{"compound": "β-As2Te3", "space_group": "R-3m", "system": "(01-111) surface, ending in Te over As", "method": "r2SCAN+rVV10", "calculated band gap at the surface [eV]": 0.30}
{"compound": "ordered Mg0.25Zn0.75S(001)", "space_group": "I-42m", "system": "outermost layer half a layer of Zn, subsurface 2 S", "method": "DFT (r2SCAN)", "calculated band gap at the surface [eV]": 3.00}
{"compound": "InWO4(010)", "space_group": "Cmmm", "system": "outermost layer O, subsurface InWO2", "method": "r2SCAN+U", "calculated band gap at the surface [eV]": 1.06}
{"compound": "BaSnS3", "space_group": "Pnma", "system": "(001) surface, ending in half a plane of S over Sn, S, Ba, S, S, Ba, S, Sn and 2 S", "method": "r2SCAN+rVV10", "calculated band gap at the surface [eV]": 1.15}
{"compound": "CaZnSi2O6 clinopyroxene(11-1)", "system": "outermost layer Si, subsurface 2 O", "method": "DFT (r2SCAN)", "calculated band gap at the surface [eV]": 4.23}
{"compound": "CaLa2ZrO6(10-14)", "space_group": "R-3", "system": "outermost layer 2 O, subsurface LaO", "method": "DFT (r2SCAN)", "calculated band gap at the surface [eV]": 4.29}